{"compound": "YSc2InN4", "space_group": "P-42m", "method": "r²SCAN", "unit cell volume (Z = 1) [Å³]": 124.9}
{"compound": "Sc6As4TeS", "space_group": "C2/m", "method": "r²SCAN+D3(BJ)-ATM", "unit cell volume [Å³]": 493.0, "number of formula units Z": 2, "volume per atom [Å³]": 20.54}
{"compound": "In", "space_group": "I4/mmm", "method": "r²SCAN", "unit cell volume [Å³]": 52.60, "number of atoms in the cell": 2}
{"compound": "HfTa2Si2", "space_group": "P4/mbm", "method": "LAK", "unit cell volume (Z = 2) [Å³]": 166.1}